{"formula": "MgLaCoAl2", "sg": "P4/mmm", "xc": "DFT (PBEsol)", "density of states within about 0.4 eV of the Fermi level [states/eV per atom]": 0.410}
{"formula": "MgLa2N2", "sg": "I4/mmm", "case": "Fe substituting for Mg, 1 in 5", "xc": "DFT (PBEsol)", "density of states within about 0.4 eV of the Fermi level [states/eV per atom]": 0.417, "spin polarisation near the Fermi level [%]": -19.33, "net spin moment of the cell [μB]": 2.089, "largest spin moment on one atom [μB]": 2.025}
{"formula": "A15 Mo3Ge", "sg": "Pm-3n, no. 223", "xc": "DFT (r2SCAN)", "density of states within about 0.4 eV of the Fermi level [states/eV per atom]": 0.485}
{"formula": "hexagonal Nb5Ge3", "case": "neutral Ge self-interstitial, cell size N_atoms = 32", "xc": "DFT (r2SCAN)", "density of states within about 0.4 eV of the Fermi level [states/eV per atom]": 0.562}